Computed values

| Compound | Space group | Method | Volume of the conventional unit cell (Z = 2) [Å³] |
|---|---|---|---|
| ZrSn₄S₁₀ | C2/m | r2SCAN+D3(BJ)-ATM | 698.8 |